- Ca<sub>3</sub>Al<sub>2</sub>Ge<sub>4</sub> (C2/m): DFT-r2SCAN ρλ figure of merit along the worst transport axis 45.2 ×10⁻¹⁶ Ω m²
- Y<sub>3</sub>RuPd<sub>2</sub> (P4/mmm): DFT-r2SCAN ρλ figure of merit along the worst transport axis 18.1 ×10⁻¹⁶ Ω m²
- Y3Cu8Zn3 (Immm): DFT-r2SCAN ρλ figure of merit along the worst transport axis 17.8 ×10⁻¹⁶ Ω m²
- CoIr<sub>5</sub>Ga<sub>4</sub> (P4/mmm): DFT-r2SCAN ρλ figure of merit along the worst transport axis 32.6 ×10⁻¹⁶ Ω m², degree of transport spin polarisation 38 %
- RhBi3Te (P21/m): r2SCAN+rVV10 ρλ figure of merit along the worst transport axis 46.6 ×10⁻¹⁶ Ω m²
- Y<sub>4</sub>Sn<sub>2</sub>Sb (I-42d): DFT-r2SCAN ρλ figure of merit along the worst transport axis 51.1 ×10⁻¹⁶ Ω m², degree of transport spin polarisation 92 %
- Ni<sub>2</sub>Cu<sub>3</sub>Ga (Cmcm): DFT-r2SCAN ρλ figure of merit along the worst transport axis 11.2 ×10⁻¹⁶ Ω m²
- Co<sub>2</sub>PdTe<sub>3</sub> (P2<sub>1</sub>/m): r2SCAN+rVV10 ρλ figure of merit along the worst transport axis 74.6 ×10⁻¹⁶ Ω m², degree of transport spin polarisation 12 %
- Ni<sub>2</sub>SnTe (P-6m2): DFT-r2SCAN ρλ figure of merit along the worst transport axis 18.8 ×10⁻¹⁶ Ω m²
- Sc<sub>3</sub>AsTe<sub>2</sub> (C2/m): DFT-r2SCAN ρλ figure of merit along the worst transport axis 31.2 ×10⁻¹⁶ Ω m²
- MgFe<sub>2</sub>B<sub>6</sub> (Immm): DFT-r2SCAN ρλ figure of merit along the worst transport axis 64.4 ×10⁻¹⁶ Ω m²
- ScAu<sub>5</sub> (Cmmm): DFT-r2SCAN ρλ figure of merit along the worst transport axis 17.1 ×10⁻¹⁶ Ω m²
- ZnTe (Cmcm): r2SCAN+rVV10 ρλ figure of merit along the worst transport axis 55.5 ×10⁻¹⁶ Ω m²
- Sc<sub>4</sub>CCl<sub>6</sub> (Pbam): DFT-r2SCAN ρλ figure of merit along the worst transport axis 180 ×10⁻¹⁶ Ω m²
- CeYPt2 (Amm2): DFT-r2SCAN ρλ figure of merit along the worst transport axis 22.8 ×10⁻¹⁶ Ω m²
- RuAl<sub>8</sub> (I4/mmm): DFT-r2SCAN ρλ figure of merit along the worst transport axis 11.7 ×10⁻¹⁶ Ω m²
- Fe<sub>3</sub>Ni<sub>2</sub> (P4/mmm): DFT-r2SCAN ρλ figure of merit along the worst transport axis 11.9 ×10⁻¹⁶ Ω m², degree of transport spin polarisation 56 %
- niobium ruthenium zinc boride Nb5Ru10ZnB4 (#83): DFT-r2SCAN ρλ figure of merit along the worst transport axis 38.5 ×10⁻¹⁶ Ω m²
- Ti4Ni15Sb (P4/mmm): DFT-r2SCAN ρλ figure of merit along the worst transport axis 365 ×10⁻¹⁶ Ω m²
- EuCdBi2 (I4/mmm): r2SCAN+rVV10 ρλ figure of merit along the worst transport axis 103 ×10⁻¹⁶ Ω m²
- Ti10Ga6C (P-31m): DFT-r2SCAN ρλ figure of merit along the worst transport axis 36.8 ×10⁻¹⁶ Ω m²
- BaPd<sub>6</sub>Sn<sub>4</sub> (P-6m2): DFT-r2SCAN ρλ figure of merit along the worst transport axis 30.4 ×10⁻¹⁶ Ω m²
- Ti3CoIr2GaAl2 (Amm2): DFT-r2SCAN ρλ figure of merit along the worst transport axis 49.4 ×10⁻¹⁶ Ω m²
- AuAl (P21/m): DFT-r2SCAN ρλ figure of merit along the worst transport axis 19.6 ×10⁻¹⁶ Ω m²